Calculated properties

At the r²SCAN level, the niobium silicide NbSi (space group Pnma) shows a volume-normalized absorption cross section of a small nanosphere in water (400–700 nm) of 15 μm²/μm³ and a volume-normalized absorption cross section of a small nanosphere in water (700–1350 nm) of 5.1 μm²/μm³.